Simulation summary

crystal  space group  theory  remark  total spin moment [μB/formula unit]
AgKSe  #187  r2SCAN+rVV10  -  0.00
Co2Pd  I4/mmm  DFT (LDA)  -  3.64
Cu2S7W  #4  r2SCAN+D4  -  0.00
Ca2Co2CuO5  #38  hybrid DFT (HSE06)  doubtful: the cells may be in different spin or electronic states, so their differences needn't come from the stated change; another spin order may be lower  3.0